Computed values

According to r2SCAN meta-GGA, VMn3Co4 [I4/mmm] has an ω_p of 2.36 eV, a r.m.s. Fermi speed of 3.53 ×10⁵ m/s, a product of resistivity and mean free path of 34.6 ×10⁻¹⁶ Ω m², a min. plasma freq. of 2.02 eV, a max. plasma freq. of 2.51 eV and a resistivity–mean free path product along the best axis of 30.7 ×10⁻¹⁶ Ω m². At the GGA-PBEsol level, stannite ZnAg2GeS4 shows a lowest zone-center optical phonon frequency (negative if imaginary) of 48.83 cm^-1. According to r2SCAN meta-GGA, Al4CuFe3 [P4/mmm] has a reflectivity (450 nm) of 46 %, a reflectivity (550 nm) of 52 %, a reflectivity (633 nm) of 54 % and a reflectivity (650 nm) of 55 %. According to PET-MAD-S 1.6 (machine-learned potential), HgPb2Se2Te [Cm] (remark: without LO-TO splitting) has a highest phonon wavenumber at q = 0 (without LO–TO splitting) of 162 cm^-1. At the r²SCAN+rVV10 level, Rb4TeSe [P4/mmm] shows a Rb 4p PDOS per atom integrated over occupied states of 6.0, a mean energy of the filled rubidium 4p states measured from the valence band edge of -10.85 eV, a Te 5s PDOS per atom integrated over occupied states of 1.8, a mean energy of the filled tellurium 5s states measured from the valence band edge of -8.63 eV, a Te 5p PDOS per atom integrated over occupied states of 5.4 and a mean energy of the filled tellurium 5p states measured from the valence band edge of -0.29 eV. According to r2SCAN meta-GGA, Sr2Au3Sn4Ge [P-4m2] has a bare intraband plasma frequency ħω_p of 3.36 eV, a minimum principal-axis bare plasma energy ħω_p,min of 2.10 eV, a lowest bulk plasmon energy of 11.92 eV, a plasmonic quality factor −ε_1/ε_2 at 633 nm of 0.01, a solar-weighted absorptance of an optically thick sample of 39 % and a visible transmittance T_vis at a film thickness of 10 nm of 25 %. At the r²SCAN shifted to the HSE06 gap level, Mg2ScNpN4 [P2/m] shows a refractive index extrapolated to infinite wavelength of 2.67, a clamped-ion dielectric permittivity ε(∞) of 7.14, an index of refraction n for 589 nm light of 3.03, a long-wavelength birefringence of 0.437, a birefringence at 589 nm of 0.926 and a direct optical absorption onset E_onset at 1 μm⁻¹ of 2.36 eV. According to r²SCAN with HSE06 band edges, the Al_Ge defect in Mg2GeO4 [Pnma] (remark: further charges may be stable) has a photoluminescence linewidth at 300 K for recombination of a conduction-band electron with the defect in charge state 0 of 0.75 eV. According to MVS, GaAl4N4As [I-4m2] (remark: doubtful) has a 589 nm reflectivity of 6.862 %, an index of refraction n for 589 nm light of 1.671 and an optical constant k at λ = 589 nm of 0.205. According to r2SCAN meta-GGA, BaAu2NbS4 [P-1] has a computed smallest direct gap of 0.26 eV. At the r2SCAN meta-GGA level, the (230) surface of InAl3P4 [Pmn21] shows a surface energy γ of 0.86 J m-2. At the GGA-PBEsol level, BiCaF6 [P-3] shows a volume of 21.7 Å^3/atom. According to r2SCAN meta-GGA, double perovskite MoMgSr2O6 [I4/m] has an energy above the convex hull of 0.0 meV/atom, a cohesive energy of 5.70 eV per atom and a density ρ of 5.29 g/cc. At the HSE06 with spin–orbit coupling level, the interface of InAs0.3125P0.6875 with InAs, coherently strained to (110)-oriented InAs shows a CBO (InAs relative to InAs0.3125P0.6875) of -0.181 eV, a VBO (InAs0.3125P0.6875 relative to InAs) of -0.189 eV, a computed E_g(InAs0.3125P0.6875) of 0.671 eV and a computed E_g(InAs) of 0.300 eV. At the Boltzmann equation in PET-MAD, on a structure that the potential relaxed and DFT didn't, with Te's mass set to 209 level, beta-PbTeO3 (temperature: 300, mass of: Te, mass: 209.0) shows a proportion of lattice thermal conductivity due to intermode tunnelling at 300 K (Boltzmann transport, ML interatomic potential, modified mass for one element) of 47.00 %, a four-phonon scattering fraction for heat-carrying phonons at 300 K (BTE, MLIP, one element's mass changed) of 19.9 %, a mean free path above which phonons carry half of the heat at 300 K (Boltzmann transport equation, machine-learned potential, altered mass for one element) of 3.5 nm, a phonon BTE thermal conductivity in the a direction at 300 K from an ML potential with a modified mass for one atomic species of 0.65 W/(m·K), a BTE-calculated LTC along the b axis at 300 K using a machine-learned force field with one element assigned a different mass of 0.65 W/(m·K) and a phonon thermal conductivity in the c direction at 300 K from the Boltzmann transport equation using a machine-learned interatomic potential, with one element's mass altered of 0.62 W/(m·K). According to r²SCAN+rVV10, AlAg3P2 [Cmce] has a formation energy of -0.07 eV per atom. At the r²SCAN+rVV10 level, Al2ZnSe4 [P-42m] (+1.5% uniaxial strain along [110], other dimensions held) shows an elastic strain energy of 1.806 meV/atom and a tension-positive uniaxial stress of 1.614 GPa. At the r²SCAN+rVV10 level, MgSrBaP2 [Cmc21] shows a formation energy of -1.25 eV per atom. At the GW (G0W0 from r²SCAN) level, PtMgBa3O6 [R-3c] shows a computed smallest direct gap of 4.83 eV, a QP renormalization factor Z_VBM of 0.76, a quasiparticle renormalization factor Z at the CBM of 0.80, a computed electronic band gap E_g with SOC included of 4.68 eV and a computed spin-orbit-corrected direct band-gap energy of 4.75 eV. At the r2SCAN meta-GGA level, YbRu2Ge2 [I4/mmm] shows a Bader volume averaged over Yb sites of 16.0 Å³, a Bader volume averaged over Ru sites of 19.2 Å³ and a Bader volume averaged over Ge sites of 17.1 Å³. At the r2SCAN meta-GGA level, A-site-ordered perovskite V4Cu3NaO12 shows a reflectivity (450 nm) of 28 %, a reflectivity (550 nm) of 31 %, a reflectivity (633 nm) of 32 % and a reflectivity (650 nm) of 33 %. According to r²SCAN+U, MnOF [C2/m] has an energy above the convex hull of 11 meV/atom and a density ρ of 4.46 g/cc. According to GGA-PBEsol, MoTa5 [Cmmm] (at 4 GPa) has a volume of 16.9 Å^3/atom. According to r2SCAN meta-GGA, the (10-11) surface plane of NiAs-type SnCu [P63/mmc] (outermost layer half a plane of Cu, subsurface Sn) has a surface energy γ of 0.95 J m-2.